Calculated properties

At the r²SCAN level, hexagonal Pt4PrB (P6/mmm, #191) shows an elastic constant (C11) of 305 GPa, an elastic constant (C12) of 141 GPa, an elastic constant (C13) of 135 GPa, an elastic constant (C33) of 331 GPa and an elastic constant (C44) of 53.0 GPa.
At the r²SCAN level, tetragonal Pt4MgCa2Ge3 (P-4m2, #115) shows a theoretical band gap with spin-orbit coupling of 0.00 eV.
According to r²SCAN, hexagonal Ga4Rh2Zr3 (P-6, #174) has a mean Bader charge (Zr) of 1.58 e, a mean Bader charge (Rh) of -1.57 e and a mean Bader charge (Ga) of -0.40 e.
According to r2SCAN+rVV10 shifted to the HSE06 gap, LaIBr2 (Cmcm) has a refractive index at long wavelengths of 2.18, an electronic permittivity of 4.77, a refractive index at 589 nm of 2.28, a birefringence at long wavelengths of 0.092, a birefringence at 589 nm of 0.111 and a Abbe number of 17.
Experimentally, CrCl3 (phase not stated) has a Debye temperature of 100 K (calorimetric). According to r2SCAN+U+rVV10, monoclinic chromic chloride (CrCl3) (C2/m, #12) has a bulk over shear modulus of 1.71, a longitudinal sound speed of 3.80 km/s, a transverse sound speed of 2.18 km/s, a mean sound speed of 2.42 km/s, a Debye temperature of 256 K and a minimum lattice thermal conductivity of 0.57 W/(m K).
According to r²SCAN, tetragonal Ni2As (P4/nmm, #129) has a plasma frequency of 5.04 eV, a rms Fermi velocity of 3.69 ×10⁵ m/s, a resistivity times mean free path of 7.83 ×10⁻¹⁶ Ω m², a lowest plasma frequency of 4.66 eV, a highest plasma frequency of 5.22 eV and a resistivity times mean free path along best axis of 7.44 ×10⁻¹⁶ Ω m².
At the r²SCAN level, monoclinic Co2La8C (C2/m, #12) shows a shear modulus of 9.9 GPa, a Young's modulus of 25.7 GPa, a Poisson ratio of 0.30, a density of 6.22 g/cm³, a hydrostatic bulk modulus of 19.2 GPa and a universal anisotropy index of 2.7.
According to r²SCAN, cubic ordered ZnS0.25Se0.75 (P-43m, #215) (under 2 GPa pressure) has a lattice constant a of 5.544 Å, a density of 5.170 g/cm³, a mean distance to the nearest neighbour of 2.368 Å, a shortest distance from S to its first shell of neighbours of 2.334 Å, a longest distance from S to its first shell of neighbours of 2.334 Å and a change in volume of -2.748 %.